Simulation summary

With r2SCAN, we obtain for CaHg2 in P6/mmm a r2SCAN resistivity of a square wire of width 8 nm at 300 K of 28.5 μΩ·cm. With r2SCAN, we obtain for MgRh2In in #225 a r2SCAN resistivity of a square wire of width 8 nm at 300 K of 20.2 μΩ·cm. Calculations on ThSbTe in #129 with r2SCAN yield a r2SCAN resistivity of a square wire of width 8 nm at 300 K of 42.1 μΩ·cm. With r2SCAN, we obtain for SrPd3Tl2 in #183 a r2SCAN resistivity of a square wire of width 8 nm at 300 K of 10.9 μΩ·cm. With r2SCAN, we obtain for Pt2BiSb in #187 a r2SCAN resistivity of a square wire of width 8 nm at 300 K of 26.8 μΩ·cm. With r2SCAN, we obtain for Ti2ZnB2 in #65 a r2SCAN resistivity of a square wire of width 8 nm at 300 K of 26.0 μΩ·cm. Calculations on Pt2BeSi3 in #115 with r2SCAN yield a r2SCAN resistivity of a square wire of width 8 nm at 300 K of 34.1 μΩ·cm. Calculations on Ti2CdC in P63/mmc with r2SCAN yield a r2SCAN resistivity of a square wire of width 8 nm at 300 K of 19.7 μΩ·cm.